Compound & Method & Remark & Result & measured \\
\hline
monolayer α-In2Se3 (octahedral In down) on PtTe2 & r2SCAN+rVV10 with HSE06 band edges & this method failed a lab check: a barrier's change between two contacts, against spectra & Schottky barrier to the conduction band -0.447 eV; Schottky barrier to the valence band 1.985 eV & - \\
NbS$_2$–monolayer WSi$_2$N$_4$ interface & r2SCAN+rVV10 with HSE06 band edges & this method failed a lab check: a barrier's change between two contacts, against spectra & Schottky barrier to the conduction band 2.38 eV; Schottky barrier to the valence band 0.317 eV & - \\
R32 Ni3S2(10-11) on Fm-3m CaF2(111), fit 2 & r2SCAN+rVV10 with HSE06 band edges & this method failed a lab check: a barrier's change between two metals on one substrate & Schottky barrier to the conduction band 4.02 eV; Schottky barrier to the valence band 5.48 eV & - \\
Au(001) on CuAlO2(01−12) (delafossite structure) & r2SCAN+rVV10 with HSE06 band edges & - & Schottky barrier to the conduction band 1.99 eV & - \\
Cmcm CaSO$_4$(010) with a Pm$\bar{3}$m YAg(100) overlayer & r2SCAN+rVV10 with HSE06 band edges & this method failed a lab check: a barrier's change between two metals on one substrate & Schottky barrier to the conduction band 1.91 eV; Schottky barrier to the valence band 6.31 eV & - \\
interface between CuPd(110) and rock salt-structured ScN(001) & r2SCAN+rVV10 with HSE06 band edges & - & Schottky barrier to the conduction band 0.03 eV & - \\
P63/mmc ZrNi3(10-11) on Fm-3m BaSe(100) & r2SCAN+rVV10 with HSE06 band edges & this method failed a lab check: a barrier's change between two metals on one substrate & Schottky barrier to the conduction band 0.49 eV; Schottky barrier to the valence band 2.18 eV & - \\
Fm-3m Cu(100) on Fm-3m LiF(100) & r2SCAN+rVV10 with HSE06 band edges & this method failed a lab check: a barrier's change between two metals on one substrate & Schottky barrier to the conduction band 6.14 eV; Schottky barrier to the valence band 5.71 eV & - \\
P63/mmc C(0001) on Fm-3m LiF(100) & r2SCAN+rVV10 with HSE06 band edges & this method failed a lab check: a barrier's change between two metals on one substrate & Schottky barrier to the conduction band 6.71 eV; Schottky barrier to the valence band 5.13 eV & - \\
Er$_3$Si$_5$/Si(110) interface, with Ba segregated at the interface & r2SCAN with HSE06 band edges & this method failed its lab check; 4f levels left out & Schottky barrier to the conduction band 0.63 eV; Schottky barrier to the valence band 0.48 eV & - \\
Ag$_3$Sb/β-Ga$_2$O$_3$(001) interface & r2SCAN with HSE06 band edges & this method failed its lab check & Schottky barrier to the conduction band 1.03 eV; Schottky barrier to the valence band 3.16 eV & - \\
V$_5$Si$_3$/Si(110) interface, with Mg segregated at the interface & r2SCAN with HSE06 band edges & this method failed its lab check & Schottky barrier to the conduction band 0.35 eV; Schottky barrier to the valence band 0.77 eV & - \\
TaSi$_2$/GaAs(100) interface & r2SCAN with HSE06 band edges & this method failed a lab check: a barrier's change between two contacts on one III–V crystal; this method failed a lab check: a barrier's change between two nitrides or other such compounds on Si or Ge & Schottky barrier to the conduction band 0.47 eV; Schottky barrier to the valence band 0.76 eV & TaSi2 on GaAs: Schottky barrier for electrons = 0.79 eV (n-type, sputtered TaSi2 contact, anneal state unclear) \\
YIr/3C-SiC(110) interface & r2SCAN with HSE06 band edges & this method failed its lab check & Schottky barrier to the conduction band 0.72 eV; Schottky barrier to the valence band 1.50 eV & - \\
P63/mmc Cr2AlC(0001) on Pm-3m CsAu(110) & r2SCAN+rVV10 with HSE06 band edges & this method failed a lab check: a barrier's change between two metals on one substrate & Schottky barrier to the conduction band -0.08 eV; Schottky barrier to the valence band 1.15 eV & - \\
La$_2$Ni$_3$/ZnTe(110) interface & r2SCAN with HSE06 band edges & this method failed its lab check & Schottky barrier to the conduction band 0.67 eV; Schottky barrier to the valence band 1.29 eV & - \\
amorphous Be$_{0.8}$Hf$_{0.2}$O$_{1.2}$/InGaAs$_2$ interface & r2SCAN with hybrid band edges & a learned potential made the glass; this method failed its lab check & E$_c$(Be$_{0.8}$Hf$_{0.2}$O$_{1.2}$) - E$_c$(InGaAs$_2$) 3.637 eV; E$_v$(InGaAs$_2$) - E$_v$(Be$_{0.8}$Hf$_{0.2}$O$_{1.2}$) 3.256 eV & - \\
ScAs/ZnSe(110) interface & r2SCAN with HSE06 band edges & this method failed a lab check: a barrier's change between two contacts on one III–V crystal; this method failed a lab check: a barrier's change between two nitrides or other such compounds on Si or Ge & Schottky barrier to the conduction band 0.68 eV; Schottky barrier to the valence band 1.61 eV & - \\
TiNi/β-Ga$_2$O$_3$(010) interface & r2SCAN with HSE06 band edges & this method failed its lab check & Schottky barrier to the conduction band 0.16 eV; Schottky barrier to the valence band 4.02 eV & - \\
R$\bar{3}$c Al$_2$O$_3$(0001) with a P6$_3$/mmc Ru(0001) overlayer & r2SCAN+rVV10 with HSE06 band edges & this method failed a lab check: a barrier's change between two metals on one substrate & Schottky barrier to the conduction band 3.75 eV; Schottky barrier to the valence band 4.44 eV & - \\
Y/Ge(100) interface & r2SCAN with HSE06 band edges & - & Schottky barrier to the conduction band 0.199 eV; Schottky barrier to the valence band 0.453 eV & - \\
PtSb/InP(110) interface & r2SCAN with HSE06 band edges & this method failed its lab check & Schottky barrier to the conduction band 0.41 eV; Schottky barrier to the valence band 0.92 eV & - \\
P4$_2$/mnm SnO$_2$(100) with a Pm$\bar{3}$m HoTl(110) overlayer & r2SCAN+rVV10 with HSE06 band edges & this method failed a lab check: a barrier's change between two metals on one substrate; 4f levels left out & Schottky barrier to the conduction band -0.66 eV; Schottky barrier to the valence band 3.51 eV & - \\
Sb on Ge(111) & r2SCAN with HSE06 band edges & - & Schottky barrier to the conduction band 0.38 eV; Schottky barrier to the valence band 0.27 eV & - \\